Computed values

1. monoclinic Ba3ZrO5 [No. 5]: PET-MAD, harmonic, at constant volume, on a structure that the potential relaxed and DFT didn't harmonic heat capacity at 298 K by a learned potential 196.2 J/(mol K)
2. hexagonal Zn3Sc2N4 [No. 194]: PET-MAD, harmonic, at constant volume, on a structure that the potential relaxed and DFT didn't harmonic heat capacity at 298 K by a learned potential 178.2 J/(mol K)
3. monoclinic Y4Cr2NbSbO14 [No. 12], element: Y: a learned potential, harmonic, at constant volume, on a structure that the potential relaxed and DFT didn't harmonic heat capacity at 298 K by a learned potential 414 J/(mol K)
4. rhombohedral Y7ZnIn8Te16 [No. 166], element: Zn: a learned potential, harmonic, at constant volume, without any electrons' part, on a structure that the potential relaxed and DFT didn't harmonic heat capacity at 298 K by a learned potential 784 J/(mol K)
5. orthorhombic Sr3NiO4 [No. 71]: PET-MAD, harmonic, at constant volume, on a structure that the potential relaxed and DFT didn't harmonic heat capacity at 298 K by a learned potential 169.6 J/(mol K)
6. tetragonal Ag15CuNbP15N32 [No. 82], element: Cu: a learned potential, harmonic, at constant volume, without any electrons' part, on a structure that the potential relaxed and DFT didn't harmonic heat capacity at 298 K by a learned potential 1050 J/(mol K)
7. SrC3 [P63/mmc]: PET-MAD, harmonic, at constant volume, on a structure that the potential relaxed and DFT didn't harmonic heat capacity at 298 K by a learned potential 60.4 J/(mol K)
8. tetragonal Cu5Se3 [No. 136]: PET-MAD, harmonic, at constant volume, on a structure that the potential relaxed and DFT didn't harmonic heat capacity at 298 K by a learned potential 192.0 J/(mol K)
9. monoclinic CoSc2VN4 [No. 14]: PET-MAD, harmonic, at constant volume, on a structure that the potential relaxed and DFT didn't harmonic heat capacity at 298 K by a learned potential 148.0 J/(mol K)
10. Sr2GdCu2TaO8 [I4/mcm]: a learned potential, harmonic, at constant volume, without any electrons' part, on a structure that the potential relaxed and DFT didn't harmonic heat capacity at 298 K by a learned potential 284 J/(mol K)
11. trigonal PdSnGe [No. 156]: PET-MAD, harmonic, at constant volume, on a structure that the potential relaxed and DFT didn't harmonic heat capacity at 298 K by a learned potential 71.4 J/(mol K)
12. orthorhombic Nb4V2Si5 [No. 72]: a learned potential, harmonic, at constant volume, without any electrons' part, on a structure that the potential relaxed and DFT didn't harmonic heat capacity at 298 K by a learned potential 236 J/(mol K)